1. Ag₄ZnGa (space group Pnma): r²SCAN unscreened plasma frequency 6.13 eV, vF,rms 10.3 ×10⁵ m/s, product of electrical resistivity ρ and carrier mean free path λ 14.3 ×10⁻¹⁶ Ω m², lowest free-carrier plasma energy 5.63 eV, plasma frequency along the direction where it is highest 6.39 eV, ρλ product along the best axis 13.5 ×10⁻¹⁶ Ω m²
2. GdSc₃(BO₃)₄ (space group R32): r²SCAN hole effective mass mh* in the (001) plane 3.2 m_0, hole eff. mass (c direction) 3.3 m_0
3. SrCaSi4 (space group I-4m2), (100) surface, 10.8 Å film: r²SCAN work function 3.29 eV
4. LiWAsO6 (space group P42nm): DD-r²SCANH with spin-orbit coupling difference between the lowest direct and fundamental band gaps (E_dir − Eg) in DD-r2SCANH 0.15 eV
5. ScNb₃Zr₂ (space group P6̄2m): PET-OMat-S (machine-learned potential) (remark: without LO-TO splitting) highest optical phonon frequency at Γ 226 1/cm
6. Ti₁₀B₅CSi₄ (space group Pm): PBEsol volume per atom 12.9 A^3/atom
7. ScVB₄ (space group P6/mmm), (0001) facet: r²SCAN surface energy per unit area 3.51 J/m^2
8. cotunnite (PbCl₂) (space group Pnma): MS2 ΔEf -1.19 eV atom⁻¹; vs observed: formation enthalpy -359.1 kJ/mol (C23, 298 K)
9. LaY3Sc4O12 (space group Pm): r²SCAN volume per atom 12.5 A^3/atom
10. In₂TeS₂ (space group I4₁md): r²SCAN and r²SCAN+rVV10 (remark: signs depend on the cell's orientation) electronic contribution to the electro-optic coefficient r33 -1.65 pm/V, electronic contribution to the electro-optic coefficient r51 0.61 pm/V, electronic contribution to the electro-optic coefficient r13 0.58 pm/V
11. RbGdP2Se6 (space group P21): r²SCAN+rVV10 magnetic Curie temperature 1.3 K, mean-field estimate of the ordering temperature 3.5 K, Weiss constant θ 3.5 K, magnon energy bandwidth 0.49 meV
12. Li₂OsO₄ (space group P1̄): r²SCAN energy above the convex hull 8 meV atom⁻¹, crystal binding energy relative to isolated atoms 4.86 eV atom⁻¹, density ρ 6.08 g/cc, ΔHf (incl. SOC) -1.632 eV atom⁻¹